{"compound": "C15H14FNO4", "space_group": "Pc", "method": "r²SCAN+rVV10", "VB1–VB2 splitting [eV]": 0.00}
{"compound": "elpasolite cesium sodium lanthanum chloride", "space_group": "Fm-3m", "method": "r²SCAN+rVV10", "VB1–VB2 splitting [eV]": 0.00}
{"compound": "Rb3ScO3", "space_group": "C2/m", "method": "DFT-r2SCAN", "VB1–VB2 splitting [eV]": 0.01}
{"compound": "stannite-type Cu2CdGeTe4", "method": "r²SCAN+rVV10", "VB1–VB2 splitting [eV]": 0.00}
{"compound": "Ac2MgN2I2", "space_group": "I4/mmm", "method": "r²SCAN+rVV10", "VB1–VB2 splitting [eV]": 0.76}
{"compound": "Na2BaP2O7", "space_group": "R32", "method": "DFT-r2SCAN", "VB1–VB2 splitting [eV]": 0.00}
{"compound": "C12H9BrN2O", "space_group": "P-1", "method": "r²SCAN+rVV10", "VB1–VB2 splitting [eV]": 0.14}
{"compound": "C13H16FNO", "space_group": "P2_1", "method": "r²SCAN+rVV10", "VB1–VB2 splitting [eV]": 0.00}
{"compound": "Cs3BaMg2Br9", "space_group": "P-3m1", "method": "r²SCAN+rVV10", "VB1–VB2 splitting [eV]": 0.00}
{"compound": "KNaSrCl4", "space_group": "Imma", "method": "r²SCAN+rVV10", "VB1–VB2 splitting [eV]": 0.01}
{"compound": "Li4PmHo3Se8", "space_group": "R-3m", "method": "DFT-r2SCAN", "VB1–VB2 splitting [eV]": 0.03}
{"compound": "AcBi2O4At", "space_group": "P4/mmm", "method": "DFT-r2SCAN", "VB1–VB2 splitting [eV]": 0.67}